Calculated properties

* trigonal Cu2B2O3I2 (space group P321, no. 150): r2SCAN unit-cell volume (Z = 1) 177.0 Å³
* hexagonal Ti4InC2S (space group P-6m2, no. 187): r2SCAN unit-cell volume 110.5 Å³, number of atoms in the cell 8
* rhombohedral Ca2LaCu2Al7 (space group R-3m, no. 166): r2SCAN unit-cell volume (hexagonal axes) 696.6 Å³, number of atoms in the cell 36, volume per atom 19.35 Å³
* tetragonal TaNb2Pt3 (space group P4/mmm, no. 123): SG4 unit-cell volume (6 atoms) 94.94 Å³
* monoclinic Pt2ZnGe (space group P21/m, no. 11): MACE-MPA-0 (machine-learned potential) unit-cell volume 134.2 Å³, number of atoms in the cell 8
* tetragonal CsNi12CuZn9As2 (space group P4/mmm, no. 123): r2SCAN unit-cell volume (Z = 1) 340.0 Å³
* rhombohedral Pb6SnSe7 (space group R-3m, no. 166): PET-MAD-S 1.6 (machine-learned potential) unit-cell volume (hexagonal axes, 42 atoms) 1232 Å³
* tetragonal Mg2Y3 (space group P4/mmm, no. 123): PBEsol unit-cell volume 275.2 Å³, number of formula units Z 2
* monoclinic MgCdZn2Se4 (space group Pm, no. 6): PBE+SOC unit-cell volume 211.1 Å³, number of formula units Z 1
* cubic Li2RhGa (space group F-43m, no. 216): MACE-MPA-0 (machine-learned potential) unit-cell volume (Z = 4) 216.8 Å³
* orthorhombic ZnSnO2 (space group Pca21, no. 29): HSE06 unit-cell volume 264.6 Å³, number of formula units Z 4
* Ga2AlTe3 (space group C2/m): r2SCAN+rVV10 unit-cell volume (Z = 4) 741.1 Å³, volume per atom 30.88 Å³
* monoclinic Ba2Mg2AgAu3Zn2 (space group C2, no. 5): r2SCAN unit-cell volume 478.5 Å³, number of formula units Z 2
* orthorhombic Zr3SiO8 (space group Amm2, no. 38): SevenNet-l3i5 (machine-learned potential) unit-cell volume (24 atoms) 273.0 Å³
* monoclinic HfTi3Si3Ge (space group Pm, no. 6): MACE-MPA-0 (machine-learned potential) unit-cell volume 125.4 Å³, number of formula units Z 1
* orthorhombic La2OS2 (space group Ibam, no. 72): TM unit-cell volume 442.5 Å³, number of formula units Z 4